1. F₆GeK₂V (space group P-1, no. 2): r²SCAN+U shifted to the HSE06 gap E_onset (direct absorption, α = 1/μm) 3.65 eV, calculated absorption threshold measured from the band-gap energy 0.16 eV, E_onset (direct absorption, α = 10/μm) 6.16 eV, optical absorption coefficient for vertical transitions at a wavelength of 589 nm 0.00 per μm, limiting efficiency of a 0.5-micrometre-thick solar cell based on the direct absorption spectrum 0.7 %
2. KZn2(BO3)Br2 (space group R32), electrons: r²SCAN+SOC peak τ-scaled power factor σS²/τ at room temperature 2.8 ×10¹⁰ W/(m K² s), peak τ-scaled power factor σS²/τ at 600 K 7.6 ×10¹⁰ W/(m K² s), peak τ-scaled power factor σS²/τ at 900 K 13 ×10¹⁰ W/(m K² s)
3. MoPd₆Sn (space group P4/mmm, no. 123): DFT (r2SCAN) total magnetic moment per atom 0.22 Bohr magnetons per atom
4. WTe2, sheet: hybrid DFT (HSE06) E_vac − E_CBM 3.57 eV